Simulation summary

Calculations on a film of Rh(111) on SrZn2As2(0001) with r2SCAN+rVV10 with HSE06 band edges (remark: this method failed a lab check: a barrier's change between two metals on one substrate) yield an n-type Schottky barrier height of 0.42 eV and a p-type Schottky barrier height of 0.67 eV.
Calculations on P6/mmm AlB2(10-12) on Fdd2 Sr3P4(100), fit 3 with r2SCAN+rVV10 with HSE06 band edges (remark: this method failed a lab check: a barrier's change between two metals on one substrate) yield an n-type Schottky barrier height of 0.798 eV and a p-type Schottky barrier height of 0.703 eV.
With r2SCAN+rVV10 with HSE06 band edges, we obtain for the Sr-terminated SrHfO3(010)–Ir(001) interface an n-type Schottky barrier height of 2.52 eV.
Calculations on Pd5In3 on a 4H-SiC(000-1) substrate with r2SCAN with HSE06 band edges (remark: this method failed its lab check) yield an n-type Schottky barrier height of 1.18 eV and a p-type Schottky barrier height of 1.96 eV.
With r2SCAN+rVV10 with HSE06 band edges, we obtain for arsenene monolayer contacted by CoSi2(111) (remark: this method failed a lab check: a barrier's change between two contacts, against spectra) an n-type Schottky barrier height of 0.823 eV and a p-type Schottky barrier height of 1.282 eV.
With r2SCAN+rVV10 with HSE06 band edges, we obtain for a film of Nb3Au(111) on SrS2(100) (remark: this method failed a lab check: a barrier's change between two metals on one substrate) an n-type Schottky barrier height of 0.919 eV and a p-type Schottky barrier height of 1.46 eV.
With r2SCAN with HSE06 band edges, we obtain for NbAu2 on O-terminated diamond(111) (remark: this method failed its lab check) an n-type Schottky barrier height of 3.66 eV and a p-type Schottky barrier height of 1.64 eV.
With r2SCAN+rVV10 with HSE06 band edges, we obtain for the Li2SiO3(100)–Pt(111) interface an n-type Schottky barrier height of 4.50 eV.
Calculations on the 4H-SiC/amorphous Al0.5Zr0.5O1.07N0.46 interface with r2SCAN with hybrid band edges (remark: a learned potential made the glass; this method failed a lab check: barrier for electrons) yield a conduction-edge offset (Al0.5Zr0.5O1.07N0.46 relative to 4H-SiC) of -0.0620 eV.
Calculations on a film of Pt2Si3(10-10) on AgBr(100) with r2SCAN+rVV10 with HSE06 band edges (remark: this method failed a lab check: a barrier's change between two metals on one substrate) yield an n-type Schottky barrier height of 1.36 eV and a p-type Schottky barrier height of 0.59 eV.
Calculations on a film of Pt(100) on Ge(100) with r2SCAN+rVV10 with HSE06 band edges (remark: this method failed a lab check: a barrier's change between two metals on one substrate) yield an n-type Schottky barrier height of 0.599 eV and a p-type Schottky barrier height of 0.0721 eV. Measurements on Pt on Ge find a Schottky barrier for electrons of 0.57 eV (n-type, ideality factor 1.08, I-V).
With r2SCAN+rVV10 with HSE06 band edges, we obtain for a film of Y5Si3(10-10) on AgAlO2(10-10) (remark: this method failed a lab check: a barrier's change between two metals on one substrate) an n-type Schottky barrier height of 0.641 eV and a p-type Schottky barrier height of 2.24 eV.
Calculations on TiC on a 4H-SiC(0001) substrate with r2SCAN with HSE06 band edges (remark: this method failed its lab check) yield an n-type Schottky barrier height of 1.18 eV and a p-type Schottky barrier height of 1.95 eV.
Calculations on the Y2SiO5(−111)–Pt(001) interface with r2SCAN+rVV10 with HSE06 band edges yield an n-type Schottky barrier height of 3.65 eV.
Calculations on WSi2N4 monolayer contacted by RhTe2 with r2SCAN+rVV10 with HSE06 band edges (remark: this method failed a lab check: a barrier's change between two contacts, against spectra) yield an n-type Schottky barrier height of 2.04 eV and a p-type Schottky barrier height of 0.658 eV.
With r2SCAN+rVV10 with HSE06 band edges, we obtain for a film of VH2(110) on YPtSb(110) (remark: this method failed a lab check: a barrier's change between two metals on one substrate) an n-type Schottky barrier height of 0.727 eV and a p-type Schottky barrier height of -0.0842 eV.
Calculations on a film of LaGa2(10-11) on hexagonal CuAlO2(10-10) with r2SCAN+rVV10 with HSE06 band edges (remark: this method failed a lab check: a barrier's change between two metals on one substrate) yield an n-type Schottky barrier height of 1.07 eV and a p-type Schottky barrier height of 2.43 eV.
With r2SCAN with HSE06 band edges, we obtain for α-FeSi2 on a GaAs(100) substrate (remark: this method failed a lab check: a barrier's change between two contacts on one III–V crystal; this method failed a lab check: a barrier's change between two nitrides or other such compounds on Si or Ge) an n-type Schottky barrier height of 0.843 eV and a p-type Schottky barrier height of 0.382 eV.
With r2SCAN with HSE06 band edges, we obtain for Er3Si5 on GaN(0001) (remark: this method failed its lab check; 4f levels left out) an n-type Schottky barrier height of 0.30 eV and a p-type Schottky barrier height of 2.85 eV.
With r2SCAN with HSE06 band edges, we obtain for YGe on a ZnO(10-10) substrate (remark: this method failed its lab check) an n-type Schottky barrier height of -0.24 eV and a p-type Schottky barrier height of 2.74 eV.
Calculations on Ga on an InAlP2(110) substrate with r2SCAN with HSE06 band edges (remark: this method failed a lab check: a barrier's change between two contacts on one III–V crystal; this method failed a lab check: a barrier's change between two nitrides or other such compounds on Si or Ge) yield an n-type Schottky barrier height of 1.21 eV and a p-type Schottky barrier height of 1.02 eV.
Calculations on TiS3 monolayer contacted by RhTe2 with r2SCAN+rVV10 with HSE06 band edges (remark: this method failed a lab check: a barrier's change between two contacts, against spectra) yield an n-type Schottky barrier height of 0.507 eV and a p-type Schottky barrier height of 0.608 eV.
Calculations on a film of PrH2(110) on AlGa3N4(010) [wurtzite (11-20)] with r2SCAN+rVV10 with HSE06 band edges (remark: this method failed a lab check: a barrier's change between two metals on one substrate; 4f levels left out) yield an n-type Schottky barrier height of 1.00 eV and a p-type Schottky barrier height of 2.73 eV.
Calculations on a film of TiN(100) on tetragonal PbTiO3(210) with r2SCAN+rVV10 with HSE06 band edges (remark: this method failed a lab check: a barrier's change between two metals on one substrate) yield an n-type Schottky barrier height of 0.283 eV and a p-type Schottky barrier height of 2.57 eV.